First-principles data

According to DFT (r2SCAN), CaGeS2 [Pmc21] has an average Bader volume of Ca of 13.2 Å³, an average Bader volume of Ge of 18.2 Å³ and an average Bader volume of S of 26.6 Å³.
At the DFT (r2SCAN) level, MgAg2Ga8 [C2/m] shows an average Bader volume of Mg of 5.9 Å³, an average Bader volume of Ag of 23.5 Å³ and an average Bader volume of Ga of 20.3 Å³.
According to r2SCAN+rVV10, monoclinic C12H12Br2N8 [C2/c] has an average Bader volume of C of 9.5 Å³, an average Bader volume of H of 6.3 Å³, an average Bader volume of N of 12.8 Å³ and an average Bader volume of Br of 37.2 Å³.
According to DFT (r2SCAN), hexagonal Ca2Ir12Si7 [P-6] has an average Bader volume of Ca of 11.9 Å³, an average Bader volume of Ir of 19.1 Å³ and an average Bader volume of Si of 8.5 Å³.
At the r2SCAN+rVV10 level, triclinic RbI4Br [P-1] shows an average Bader volume of Rb of 30.0 Å³, an average Bader volume of I of 48.2 Å³ and an average Bader volume of Br of 34.9 Å³.
At the DFT (r2SCAN) level, orthorhombic Gd2Si2O7 [Pnma] shows an average Bader volume of Gd of 14.5 Å³, an average Bader volume of Si of 2.8 Å³ and an average Bader volume of O of 15.8 Å³.
At the r2SCAN+rVV10 level, monoclinic Pb(SCN)2 [C2/c] shows an average Bader volume of Pb of 22.1 Å³, an average Bader volume of C of 10.1 Å³, an average Bader volume of N of 17.1 Å³ and an average Bader volume of S of 25.8 Å³.
According to r2SCAN+U, PbNi(SeO3)2 [Cmc21] has an average Bader volume of Pb of 21.7 Å³, an average Bader volume of Ni of 9.1 Å³, an average Bader volume of Se of 14.8 Å³ and an average Bader volume of O of 13.9 Å³.